Calculated properties

compound & space group & system & theory & result \\
\hline
BaTeSe4 & C2/c & - & r2SCAN+rVV10 & cohesive energy per atom 3.36 eV per atom; theoretical density 5.18 g/cm³; ΔEf with SOC -0.770 eV per atom \\
Ba4Bi2P & C2/m & - & r2SCAN+rVV10 & shortest Ba–P bond length 3.18 Å; shortest Ba–Bi bond length 3.62 Å \\
Al2GaN3 & P-3m1 & - & PET-OMAD-S (machine-learned potential) & average volume per atom 8.7 Å^3/atom \\
YB6 (yttrium hexaboride) & Pm-3m & (1 1 1)-oriented surface & RPBE & energy of nitrogen adsorption with the revised Perdew–Burke–Ernzerhof (RPBE) functional -0.26 eV \\
c-silicon & - & defect pair of a substitutional zinc impurity and the oxygen interstitial & HSE06 hybrid DFT & (0/-1) charge transition level above the VBM 0.95 eV; (0/-1) charge transition level below the CBM 0.20 eV; (-1/-2) charge transition level above the VBM 0.97 eV; (-1/-2) charge transition level below the CBM 0.18 eV \\
La8AgGa2 & C2/m & - & r2SCAN meta-GGA & spectral width of the hyperbolic regime 0.00 eV; average interband ε₂ between 800 and 2500 nm 53 \\
bilayer with MoSi2N4 on top of PbFI & - & - & r2SCAN+rVV10 & interlayer binding energy 14.10 meV/Å^2; interlayer spacing 3.559 Å; interfacial dipole shift -0.01 eV \\
Zn35OTe27S7 & P1 & - & HSEsol & average volume per atom 25.4 Å^3/atom \\